{"formula": "Pt on Rh(111) at 150 °C and 10000 Pa with +1% applied strain", "xc": "RPBE", "remark": "counted from water less hydrogen", "energy of adsorbed O [eV]": 1.95}
{"formula": "Au3Pd overlayer on Pd/Pt(111) (strain +1.5%, 400 °C, 10000 Pa)", "xc": "VASP (RPBE)", "remark": "counted from water less hydrogen", "energy of adsorbed O [eV]": 2.38}